Computed values

Crystal	Space group	Functional	Result
AlB2-type ThNi2	-	DFT-r2SCAN	plasma energy ħω_p 4.62 eV; RMS Fermi velocity 3.66 ×10⁵ m/s; ρ_0 × λ 9.44 ×10⁻¹⁶ Ω m²; minimum plasma frequency 4.54 eV; Drude plasma energy (maximum over directions) 4.79 eV; ρ_0λ along the best axis 9.43 ×10⁻¹⁶ Ω m²
LaPd6Au5	Immm, No. 71	DFT-r2SCAN	plasma energy ħω_p 3.85 eV; RMS Fermi velocity 6.43 ×10⁵ m/s; ρ_0 × λ 22.5 ×10⁻¹⁶ Ω m²; minimum plasma frequency 3.44 eV; Drude plasma energy (maximum over directions) 4.34 eV; ρ_0λ along the best axis 18.1 ×10⁻¹⁶ Ω m²
Sr2NiAgAs4	Amm2	DFT-r2SCAN	plasma energy ħω_p 4.46 eV; RMS Fermi velocity 5.94 ×10⁵ m/s; ρ_0 × λ 16.0 ×10⁻¹⁶ Ω m²; minimum plasma frequency 2.11 eV; Drude plasma energy (maximum over directions) 6.09 eV; ρ_0λ along the best axis 9.68 ×10⁻¹⁶ Ω m²
Ba2IrAgN	P4/mmm, No. 123	r²SCAN+rVV10	plasma energy ħω_p 4.27 eV; RMS Fermi velocity 6.87 ×10⁵ m/s; ρ_0 × λ 19.2 ×10⁻¹⁶ Ω m²; minimum plasma frequency 3.31 eV; Drude plasma energy (maximum over directions) 5.72 eV; ρ_0λ along the best axis 12.1 ×10⁻¹⁶ Ω m²
Y4Pt3Sn	Pmm2, No. 25	DFT-r2SCAN	plasma energy ħω_p 3.50 eV; RMS Fermi velocity 3.92 ×10⁵ m/s; ρ_0 × λ 17.3 ×10⁻¹⁶ Ω m²; minimum plasma frequency 1.78 eV; Drude plasma energy (maximum over directions) 4.50 eV; ρ_0λ along the best axis 10.2 ×10⁻¹⁶ Ω m²
Lu2CoGa8	P4/mmm, No. 123	DFT-r2SCAN	plasma energy ħω_p 5.19 eV; RMS Fermi velocity 7.40 ×10⁵ m/s; ρ_0 × λ 14.4 ×10⁻¹⁶ Ω m²; minimum plasma frequency 3.54 eV; Drude plasma energy (maximum over directions) 5.84 eV; ρ_0λ along the best axis 11.7 ×10⁻¹⁶ Ω m²
Sr3Au2In	P4/mmm, No. 123	DFT-r2SCAN	plasma energy ħω_p 4.75 eV; RMS Fermi velocity 6.66 ×10⁵ m/s; ρ_0 × λ 16.6 ×10⁻¹⁶ Ω m²; minimum plasma frequency 3.79 eV; Drude plasma energy (maximum over directions) 5.17 eV; ρ_0λ along the best axis 13.5 ×10⁻¹⁶ Ω m²
NbNi4Ag	F-43m, No. 216	DFT-r2SCAN	plasma energy ħω_p 2.23 eV; RMS Fermi velocity 2.25 ×10⁵ m/s; ρ_0 × λ 24.2 ×10⁻¹⁶ Ω m²
Rb2TlUTe4	P2/m	r²SCAN+rVV10	plasma energy ħω_p 1.28 eV; RMS Fermi velocity 2.25 ×10⁵ m/s; ρ_0 × λ 76.9 ×10⁻¹⁶ Ω m²; minimum plasma frequency 0.11 eV; Drude plasma energy (maximum over directions) 1.78 eV; ρ_0λ along the best axis 40.2 ×10⁻¹⁶ Ω m²
Hf3CoAl3Si2	P-62m, No. 189	DFT-r2SCAN	plasma energy ħω_p 3.09 eV; RMS Fermi velocity 3.66 ×10⁵ m/s; ρ_0 × λ 21.2 ×10⁻¹⁶ Ω m²; minimum plasma frequency 2.78 eV; Drude plasma energy (maximum over directions) 3.24 eV; ρ_0λ along the best axis 20.5 ×10⁻¹⁶ Ω m²
Hf2ZrGa2	P4/mbm, No. 127	DFT-r2SCAN	plasma energy ħω_p 2.55 eV; RMS Fermi velocity 2.70 ×10⁵ m/s; ρ_0 × λ 21.8 ×10⁻¹⁶ Ω m²; minimum plasma frequency 2.20 eV; Drude plasma energy (maximum over directions) 2.71 eV; ρ_0λ along the best axis 19.4 ×10⁻¹⁶ Ω m²
Mg2ZnGa9	P4/mmm	DFT-r2SCAN	plasma energy ħω_p 8.83 eV; RMS Fermi velocity 13.3 ×10⁵ m/s; ρ_0 × λ 8.76 ×10⁻¹⁶ Ω m²; minimum plasma frequency 8.27 eV; Drude plasma energy (maximum over directions) 9.10 eV; ρ_0λ along the best axis 8.28 ×10⁻¹⁶ Ω m²